DFT results

Calculations on zinc tin trioxide (ZnSnO$_3$) in R32 with SevenNet-l3i5 (machine-learned potential) yield a conventional cell volume (hexagonal axes, Z = 6) of 357.5 Å³.
Calculations on ordered Ta$_{0.5}$Nb$_{0.5}$N in Pmm2 with PET-MAD-S 1.6 (machine-learned potential) yield a conventional cell volume (8 atoms) of 86.74 Å³.
Calculations on Co$_2$SbAsS$_2$ in P2$_1$ with PET-OMat-S+D3(BJ) (machine-learned potential) yield a conventional cell volume (Z = 2) of 180.6 Å³ and a volume per atom of 15.05 Å³.
Calculations on ordered Hg$_{0.5}$Mg$_{0.5}$S$_{0.75}$Se$_{0.25}$ in Pmm2 with HISS+SOC yield a conventional cell volume (8 atoms) of 196.7 Å³.